{"formula": "Zr2HfSc3N6", "sg": "C2/m", "xc": "r2SCAN", "absorption of a small sphere in water (400 to 700 nm) [μm²/μm³]": 42, "absorption of a small sphere in water (700 to 1350 nm) [μm²/μm³]": 3.4}
{"formula": "Al9Ir2Ca", "sg": "I41/amd", "xc": "r2SCAN", "absorption of a small sphere in water (400 to 700 nm) [μm²/μm³]": 12, "absorption of a small sphere in water (700 to 1350 nm) [μm²/μm³]": 4.5}
{"formula": "PdLaSi3", "sg": "P2/m", "xc": "r2SCAN", "absorption of a small sphere in water (400 to 700 nm) [μm²/μm³]": 14, "absorption of a small sphere in water (700 to 1350 nm) [μm²/μm³]": 5.5}
{"formula": "In2Zn2YLa", "sg": "P-3m1", "xc": "r2SCAN", "absorption of a small sphere in water (400 to 700 nm) [μm²/μm³]": 17, "absorption of a small sphere in water (700 to 1350 nm) [μm²/μm³]": 6.1}
{"formula": "InAu6Pt", "sg": "Amm2", "xc": "r2SCAN", "absorption of a small sphere in water (400 to 700 nm) [μm²/μm³]": 24, "absorption of a small sphere in water (700 to 1350 nm) [μm²/μm³]": 3.1}
{"formula": "Sn2AgLa5", "sg": "I4/mmm", "xc": "r2SCAN", "absorption of a small sphere in water (400 to 700 nm) [μm²/μm³]": 20, "absorption of a small sphere in water (700 to 1350 nm) [μm²/μm³]": 5.2}
{"formula": "Pd4NaP2", "sg": "Cmmm", "xc": "r2SCAN", "absorption of a small sphere in water (400 to 700 nm) [μm²/μm³]": 21, "absorption of a small sphere in water (700 to 1350 nm) [μm²/μm³]": 5.2}
{"formula": "PdInSn", "sg": "Fmmm", "xc": "r2SCAN", "absorption of a small sphere in water (400 to 700 nm) [μm²/μm³]": 14, "absorption of a small sphere in water (700 to 1350 nm) [μm²/μm³]": 3.8}
{"formula": "Ca2IrAuN", "sg": "P4/mmm", "xc": "r2SCAN", "absorption of a small sphere in water (400 to 700 nm) [μm²/μm³]": 24, "absorption of a small sphere in water (700 to 1350 nm) [μm²/μm³]": 4.9}
{"formula": "GaInAu2Y", "sg": "P4/nmm", "xc": "r2SCAN", "absorption of a small sphere in water (400 to 700 nm) [μm²/μm³]": 19, "absorption of a small sphere in water (700 to 1350 nm) [μm²/μm³]": 6.5}
{"formula": "CaY4Zn5", "sg": "P4/mmm", "xc": "r2SCAN", "absorption of a small sphere in water (400 to 700 nm) [μm²/μm³]": 18, "absorption of a small sphere in water (700 to 1350 nm) [μm²/μm³]": 7.6}
{"formula": "PdRh5Sc6", "sg": "Immm", "xc": "r2SCAN", "absorption of a small sphere in water (400 to 700 nm) [μm²/μm³]": 23, "absorption of a small sphere in water (700 to 1350 nm) [μm²/μm³]": 6.5}
{"formula": "HfAuZn2", "sg": "Cmcm", "xc": "r2SCAN", "absorption of a small sphere in water (400 to 700 nm) [μm²/μm³]": 16, "absorption of a small sphere in water (700 to 1350 nm) [μm²/μm³]": 5.4}
{"formula": "ZrPt2Ag", "sg": "P4/mmm", "xc": "r2SCAN", "absorption of a small sphere in water (400 to 700 nm) [μm²/μm³]": 10, "absorption of a small sphere in water (700 to 1350 nm) [μm²/μm³]": 5.8}
{"formula": "ZnAuPd", "sg": "Cm", "xc": "r2SCAN", "absorption of a small sphere in water (400 to 700 nm) [μm²/μm³]": 21, "absorption of a small sphere in water (700 to 1350 nm) [μm²/μm³]": 4.6}
{"formula": "Ir3RhY4", "sg": "P4/mmm", "xc": "r2SCAN", "absorption of a small sphere in water (400 to 700 nm) [μm²/μm³]": 25, "absorption of a small sphere in water (700 to 1350 nm) [μm²/μm³]": 4.3}